Simulation summary

| Formula | Space group | Case | Functional | Remark | Result |
|---|---|---|---|---|---|
| Bi₃SiS₆ | Cmc2₁ | - | r²SCAN+rVV10 | - | mean Bader basin volume (Bi) 23.5 Å³; mean Bader basin volume (Si) 6.2 Å³; mean Bader basin volume (S) 28.4 Å³ |
| Mg₅Se₃STe | Cm | - | r²SCAN | - | volume 21 Å³ per atom |
| AlCo₄Ni₃ | P4/mmm | on the lattice of Ti3Co4Al | r²SCAN | - | mean distance to the nearest neighbour 2.541 Å; mean distance from the Ni site to its 8 nearest neighbours 2.546 Å |
| grossular (Al₂Ca₃Si₃O₁₂) | - | - | r²SCAN0 | - | calculated band gap 8.3 eV |
| Zn₂Au₂Ba₃P₄ | P3̄m1 | at 8 GPa | HSE03 | - | density of states within about 0.4 eV of the Fermi level 0.120 states/eV per atom |
| HfSn2S2TeSe3 | Cm | - | HSE06+D3(BJ) | - | calculated band gap 0.0 eV |
| Sc2InN2 | Pmmn | - | r²SCAN | - | formation energy -1.7 eV per atom |
| AcSF | P4/nmm | Mg on Ac's site | r²SCAN with HSE06 band edges | further charges may be stable | emission width at 300 K (electron capture at charge 0) 0.54 eV |
| F-43m GaAs(110) on R3m BaTiO3(11-20) | - | - | r²SCAN+rVV10 with HSE06 band edges | - | valence offset (film less substrate) 3.55 eV; conduction offset (film less substrate) 1.19 eV |
| NaLi₂Al₃N₁₂ | Pmn2₁ | - | r²SCAN+rVV10 | - | shear modulus 37.7 GPa; Young's modulus 95.3 GPa |
| AlAgGe₂O₆ | C2/c | manganese-for-aluminum substitution | HSE | further charges may be stable | transition level above valence band (+1/0) 0.05 eV; transition level below conduction band (+1/0) 3.19 eV; transition level above valence band (0/-1) 1.68 eV; transition level below conduction band (0/-1) 1.56 eV |
| Cr₃Ta₃N | Fd3̄m | - | r²SCAN | - | states at the Fermi level 0.60 per eV per atom |
| AuNi₃Sr₂Sb₄ | P4̄m2 | - | r²SCAN | - | unscreened plasma energy of free electrons 3.95 eV; least unscreened plasma energy over polarisations 3.39 eV; lowest plasmon 13.82 eV; plasmonic quality −ε1/ε2 at 633 nm 0.09; sunlight absorbed by an opaque piece 45 %; daylight through a 10 nm film 44 % |
| IrBiLi₂O₆ | R3 | - | r²SCAN | - | site moments (Ir) 0.86 μB |
| Ba3W2O9 | R-3c | electrons | HSE06+SOC | - | Seebeck coefficient at 900 K (doping 1e+18 per cm³) -796 μV/K; Seebeck coefficient at 900 K (doping 1e+19 per cm³) -598 μV/K; Seebeck coefficient at 900 K (doping 1e+20 per cm³) -399 μV/K; Seebeck coefficient at 900 K (doping 1e+21 per cm³) -199 μV/K |
| Mn4Rh2As3 | Amm2 | - | r²SCAN | - | elastic constant (C44) 42.4 GPa; elastic constant (C55) 41.1 GPa; elastic constant (C66) 46.7 GPa |
| Li₂B₂S₅ | Cmcm | - | r²SCAN+SOC | - | valence spin splitting 0.00 meV; valence spin splitting coefficient α 0.00 eV Å; conduction spin splitting 0.00 meV; conduction spin splitting coefficient α 0.00 eV Å |
| MoNb₄Se₁₀ | R3m | - | r²SCAN+rVV10 | - | field gradient Vzz (Mo) -8.49 ×10²¹ V/m²; field gradient's asymmetry (Mo) 0.00; quadrupole coupling size (Mo) 4.51 MHz; highest NQR line (Mo) 1.35 MHz |
| CuK₂Rb₃AsP | R3m | - | optB88-vdW | doubtful | hole mass (harmonic mean over directions) 1.388 m_e |
| SnVTiTaS₈ | P2/m | - | rev-vdW-DF2 | - | magnetic moment 0.1 μB per atom |
| CdCuRb₂F₆ | P4/mmm | - | r²SCAN | - | electron density of states mass 21 m_e; effective density of conduction states at 300 K 2.3e+21 per cm³; distance to the next conduction band of its spin 1.85 eV; hole mass 2.3 m_e; hole density of states mass 3.0 m_e; effective density of valence states at 300 K 1.3e+20 per cm³ |
| cesium copper trichloride (CsCuCl₃) | P6₁22 | - | r²SCAN+rVV10 | - | electron effective mass 16.00 electron masses |
| Ag₅Ru₂La₄ | P2/m | - | r²SCAN | - | field gradient Vzz (Ru) -6.75 ×10²¹ V/m²; field gradient's asymmetry (Ru) 0.13; quadrupole coupling size (Ru) 75.1 MHz; highest NQR line (Ru) 22.5 MHz |
| InFeRh₂ | P4/mmm | - | r²SCAN | - | quadrupole coupling size (In) 43.3 MHz; highest NQR line (In) 7.22 MHz |
| MnMg₃Se₂Te₂ | R3m | - | HSE | not the ground state | lowest optical phonon at the zone centre (negative if imaginary) 30.65 cm⁻¹ |
| UBaNaN₃ | C2/c | - | r²SCAN | - | energy above hull 32 meV/atom; cohesive energy 4.88 eV/atom; density 6.81 g/cm³; formation energy with spin-orbit coupling -1.090 eV/atom |
| Ga₃Co₄W | P4/mmm | - | optB88-vdW | doubtful: it includes the strain energy of another functional's geometry | formation energy -0.2 eV per atom |
| ScPd8Bi2 | Immm | - | r²SCAN | - | electrons per atom (filled shells, Sc 3d) 1.6; band centre from the Fermi level (filled shells, Sc 3d) -2.85 eV; electrons per atom (filled shells, Pd 4d) 9.4; band centre from the Fermi level (filled shells, Pd 4d) -2.91 eV; electrons per atom (filled shells, Bi 6s) 1.7; band centre from the Fermi level (filled shells, Bi 6s) -11.47 eV |
| (C6H12N10)Cl2 | P-1 | - | r²SCAN+rVV10 | - | nearest neighbours (H–N) 1.02 Å; nearest neighbours (C–H) 1.08 Å; nearest neighbours (C–N) 1.31 Å; nearest neighbours (H–Cl) 2.09 Å |
| AgCu₅Sc₆ | Cmmm | - | r²SCAN | - | width of hyperbolic range 0.00 eV; mean interband ε2 from 800 to 2500 nm 21 |
| bulk Janus 3R-molybdenum sulfide selenide | - | - | r²SCAN+rVV10 and r²SCAN | - | largest longitudinal e 0.56 C/m²; largest longitudinal d 8.3 pC/N; largest shear d 8.6 pC/N; size of hydrostatic d 7.6 pC/N; largest longitudinal g 136 mV m/N; largest thickness coupling k2 4.9 % |
| Pt₆PdTa | P4/mmm | - | r²SCAN | metallic, and in good metals electrons carry most of the heat | bulk over shear modulus 2.77; longitudinal sound speed 4.46 km/s; transverse sound speed 2.20 km/s; mean sound speed 2.47 km/s; Debye temperature 296 K; minimum lattice thermal conductivity 0.80 W/(m K) |